Simulation summary

Crystal  Symmetry  Functional  Elastic stiffness C11 [GPa]  Elastic stiffness C12 [GPa]  Elastic stiffness C13 [GPa]  Elastic stiffness C22 [GPa]  Elastic stiffness C23 [GPa]  Elastic stiffness C33 [GPa]
rubidium uranium sulfide (Rb2US3)  C2/m, No. 12  r2SCAN+rVV10  72.8  26.1  21.7  71.9  21.1  60.7